* tetragonal Ba₃Rh₄Si₁₆ (I4/mmm): r2SCAN meta-GGA ΔHf -0.38 eV atom⁻¹
* triclinic Zn₁₃Fe₂S₆Se₉ (P1), pair in the close arrangement: MACE-MPA-0+D3(BJ) (machine-learned potential) energy change ΔE on forming the pair from isolated defects -0.025 eV
* orthorhombic Zr₅C₄O (Immm): r2SCAN meta-GGA elastic Debye temperature θD 699.2 K
* tetragonal Nb₃Si₂ (P4/mbm): r2SCAN meta-GGA Drude plasma frequency 4.1 eV, root-mean-square Fermi velocity 0.39 ×10⁶ m/s, ħω_ln 20 meV, coupling-weighted RMS phonon energy 24 meV, electron-phonon coupling constant λ times mean square phonon energy 390 meV², median phonon energy weighted by α²F(ω)/ω 20 meV
* Ca2Ni3Cu (R-3m): r2SCAN meta-GGA maximum phonon energy 32 meV
* cubic SrPtGa (P2₁3): r2SCAN meta-GGA computed band-gap energy 0.00 eV
* tetragonal BeAl₂SiN₄ (I-42m), carbon replacing nitrogen: HSE06 hybrid DFT charge-state transition level (3+/+) referenced to the VBM 0.11 eV, charge-state transition level (3+/+) under the CBM 4.58 eV, charge-state transition level (+/0) referenced to the VBM 1.08 eV, charge-state transition level (+/0) under the CBM 3.61 eV, charge-state transition level (0/−) referenced to the VBM 2.06 eV, charge-state transition level (0/−) under the CBM 2.63 eV
* triclinic LuSc₅Se₄Te₄ (P-1): mBEEF (remark: doubtful: it includes the strain energy of another functional's geometry) ΔHf -1.59 eV atom⁻¹
* tetragonal CoNi₉Ga₂ (P4/mmm): r2SCAN meta-GGA spectral width of the indefinite-permittivity range 0.00 eV, mean imaginary part of the interband dielectric function from 800 to 2500 nm 65
* monoclinic Ag₂ZnSiS₄ (Pc), holes in the valence band: r2SCAN + SOC (S²σ/τ)_max at room temperature 9.0 ×10¹⁰ W/(m K² s), (S²σ/τ)_max at T = 600 K 21 ×10¹⁰ W/(m K² s), (S²σ/τ)_max at T = 900 K 27 ×10¹⁰ W/(m K² s)
* hexagonal Rh₂ZrSb (P6₃/mmc): r2SCAN meta-GGA number of 5p electrons per antimony atom in filled states 3.4, barycentre of the filled part of the Sb 5p band referenced to the Fermi energy -4.23 eV
* monoclinic LaSb₃S₆ (P2₁/m): HSE06 hybrid DFT computed minimum direct band gap 1.61 eV, computed band gap including spin-orbit coupling 1.52 eV, computed direct gap Eg,dir with spin-orbit coupling included 1.57 eV
* orthorhombic Mg₂GaGe (Amm2): r2SCAN meta-GGA interband part of Im ε(ω) at a photon energy of 3 eV 34, interband part of Im ε(ω) at a photon energy of 5 eV 5.8
* ZrO₂ with a largely disordered TlW metal gate, interfacial oxygen 2 nm⁻²: r2SCAN meta-GGA (remark: a learned potential made the glass) Φm,vac (separated metal slab) 4.497 eV, work of separation W_sep without relaxation 1.639 J m⁻²
* tetragonal Hf₄Mn (I4/m): r2SCAN meta-GGA shortest Hf–Mn bond length 2.72 Å
* NiRh4ZnIn2 (P4/mmm): r2SCAN + SOC nickel orbital moment m_orb for S ∥ c 0.088 μ_B, orbital magnetic moment of nickel with spins along the a axis 0.094 μ_B
* orthorhombic Sc₂Co₂Al (Cmmm): r2SCAN meta-GGA site-resolved magnetic moment (Sc) -0.19 μ_B, site-resolved magnetic moment (Co) 1.30 μ_B
* chalcopyrite magnesium silicon nitride, temp. 600 K: r2SCAN meta-GGA frequency below which phonons contribute 50% of κL in 100 nm grains 186 cm^-1, frequency below which phonons contribute 90% of κL in 100 nm grains 392 cm^-1
* rhombohedral TaTiCo₃Cu (R3m): r2SCAN+rVV10 (remark: doubtful: the cells may be in different spin or electronic states, so their differences needn't come from the stated change) ΔHf -0.04 eV atom⁻¹
* monoclinic WRuB (C2/m): r2SCAN meta-GGA CIE L* 80, color coordinate a* -2, CIE 1976 b* coordinate 0.00, chroma C* 2
* monoclinic Cs₃CuHg₂F₉ (C2/m): r2SCAN meta-GGA unsigned on-site spin magnetic moment (Cu, w/ SOC) 0.75 μ_B
* rhombohedral MgHgO₂ (R-3m): PBEsol+D3(BJ) minimum optical phonon frequency ω_min at the Γ point (imaginary modes negative) 120.5 cm^-1
* tetragonal HfZrRh (I4mm): r2SCAN meta-GGA Zr NQCC (absolute value) 11.4 MHz, highest nuclear quadrupole resonance frequency of zirconium 3.42 MHz, zz component of the Rh electric-field-gradient tensor in its principal axis system -1.96 ×10²¹ V/m², EFG asymmetry parameter η at the Rh site 0.00
* tetragonal magnesium indium selenide (I-4): PBEsol0 computed direct band gap 2.909 eV
* orthorhombic CsClO₂ (Cmcm): r2SCAN meta-GGA zz component of the Cs electric-field-gradient tensor in its principal axis system -5.72 ×10²¹ V/m², EFG asymmetry parameter η at the Cs site 0.60, Cs NQCC (absolute value) 0.474 MHz, highest nuclear quadrupole resonance frequency of cesium 0.098 MHz, zz component of the Cl electric-field-gradient tensor in its principal axis system -48.7 ×10²¹ V/m², EFG asymmetry parameter η at the Cl site 0.50
* triclinic Cu₂HgBrCl₂I (P1), biaxial ε∥ = +0.8%, (001) plane: r2SCAN meta-GGA minimum optical phonon frequency ω_min at the Γ point (imaginary modes negative) 27.41 cm^-1
* monoclinic Fe₃Si₄ (C2/m): r2SCAN meta-GGA net magnetic moment μ 0.00 Bohr magnetons per atom
* La3Sb2Te (P-3m1), on the lattice of Y3Sb2Te: DFT-LDA electronic density of states near the Fermi level (within about 0.2 eV) 0.290 states/eV per atom
* orthorhombic Te₂SeO₇ (Pmn2₁): HSE06 hybrid DFT computed band-gap energy 4.55 eV
* tetragonal SrScPt₂Zn (I-4m2): SevenNet-0 (machine-learned potential) ΔHf -0.91 eV atom⁻¹
* rhombohedral Ba₂SrUO₆ (R-3): DD-r2SCANH computed direct band gap 5.226 eV
* tetragonal Ca₂MgPt₃Zn₄ (P-4m2): r2SCAN meta-GGA ΔHf -0.68 eV atom⁻¹